PdCo2Ge2 in P4/mbm / PBEsol+DMFT / Sommerfeld parameter γ 10.170 mJ/(mol K²)
CuFeTi2 in P4/mmm / PBEsol+DMFT / Sommerfeld parameter γ 11.056 mJ/(mol K²)
ReWMoNbSe8 in Pmm2, under biaxial strain of +1.5% in the (010) plane / PBEsol+DMFT / Sommerfeld parameter γ 14.24 mJ/(mol K²)
Pt4Cu3Co in P4/mmm / PBEsol+DMFT / Sommerfeld parameter γ 74.152 mJ/(mol K²)
YCoSi in P4/nmm / PBEsol+DMFT / Sommerfeld parameter γ 8.592 mJ/(mol K²)
ZnRu2O6 in P4_2/mnm / PBEsol+DMFT / Sommerfeld parameter γ 15.012 mJ/(mol K²)
TaIrRhZn in I-4m2, +0.75% uniaxial strain along [001] / PBEsol+DMFT / Sommerfeld parameter γ 2.864 mJ/(mol K²)
SnNbS2Se2 in P-3m1, biaxially strained by +1% in the (0001) plane, cell otherwise fixed / PBEsol+DMFT / Sommerfeld parameter γ 7.350 mJ/(mol K²)
NiWS4 in P2/c / PBEsol+DMFT / Sommerfeld parameter γ 9.906 mJ/(mol K²)
Ba2Mn2Rh2As3P in C2 / PBEsol+DMFT / Sommerfeld parameter γ 24.73 mJ/(mol K²)
Ru2BC3 in Fmm2 / PBEsol+DMFT / Sommerfeld parameter γ 9.522 mJ/(mol K²)
RuWSi2 in P-6m2 / PBEsol+DMFT / Sommerfeld parameter γ 5.000 mJ/(mol K²)